Task: estimate the r2SCAN+rVV10 result for GaInS [No. 164].
Answer: conventional cell volume 140.2 Å³ and number of formula units Z 2

Q: What does r²SCAN give for Be4Al2O7 [R3m]?
A: The conventional cell volume (hexagonal axes, Z = 3) is 306.9 Å³.

Q: What does rev-vdW-DF2 give for AlCsS2 [No. 40]?
A: The unit cell volume (16 atoms) is 550.5 Å³.

Task: estimate the PBEsol result for CeRbOSe [No. 25].
Answer: volume of the unit cell (Z = 1) 121.9 Å³ and volume per atom 30.48 Å³

Task: estimate the r2SCAN+rVV10 result for Cu2RbF6 [No. 141].
Answer: conventional cell volume 510.8 Å³ and number of atoms in the cell 36

Q: What does r2SCAN+rVV10 give for InBO2 [No. 187]?
A: The cell volume V (12 atoms) is 174.7 Å³ and the volume per atom is 14.56 Å³.

Task: estimate the PBE result for tellurium [No. 221].
Answer: cell volume V (1 atom) 32.74 Å³ and volume per atom 32.74 Å³

Q: What does r²SCAN give for Hf2Co3Si4 [Cmce]?
A: The volume of the unit cell (Z = 4) is 469.1 Å³.